Calculated properties

Q: What does r²SCAN give for LaFeAsO in P4/nmm?
A: The computed electronic band gap is 0.41 eV.

Q: What does HSE give for Bi2Sn3Se6 in R-3m?
A: The computed electronic band gap is 0.43 eV.

Q: What does HSE give for Mg2ZrB4O10 in Pc?
A: The computed electronic band gap is 5.56 eV.

Q: What does HSE give for LiNd4AuO8 in Cmmm (remark: 4f levels left out)?
A: The computed electronic band gap is 3.46 eV.

Task: estimate the rMS-RPBEl result for Hf3ZrCN3 in Pm-3m.
Answer: computed electronic band gap 0.00 eV

Task: estimate the HSE result for K2NaThF8 in Pmmm.
Answer: computed electronic band gap 3.95 eV

Q: What does HSE give for Rb2PuAs2O6 in C2/m?
A: The computed electronic band gap is 2.72 eV.

Task: estimate the HSE result for CdZn4Te5 in P3m1 (+2% biaxial strain in the (0001) plane).
Answer: computed electronic band gap 1.84 eV

Task: estimate the r2SCAN, corrected for spin-orbit coupling result for Ba3ThSe7 in Imm2.
Answer: computed electronic band gap 1.22 eV

Q: What does HSE give for LiPbNpCl6 in P-31c?
A: The computed electronic band gap is 3.65 eV.

Task: estimate the r²SCAN result for LiGa3P2Se2 in P-4m2.
Answer: computed electronic band gap 1.91 eV

Q: What does r²SCAN give for a (101)-oriented LaAuO surface in P4/nmm (d_slab = 14.1 Å)?
A: The computed electronic band gap is 0.86 eV.

Task: estimate the HSE result for NaCa2TcO5 in Immm.
Answer: computed electronic band gap 0.00 eV

Task: estimate the r²SCAN result for CoPd2PtTe6 in R-3 (at 1.5 GPa).
Answer: computed electronic band gap 0.00 eV

Q: What does HSE give for O1-LiTiS2?
A: The computed electronic band gap is 0.88 eV.

Q: What does DD-RSH-CAM give for cubic ZnTe (+2.4% [001] uniaxial strain, lateral dimensions fixed)?
A: The computed electronic band gap is 2.24 eV.
In experiments on unstrained ZnTe (sphalerite, F-43m), the band gap is 2.25 eV (at Γ).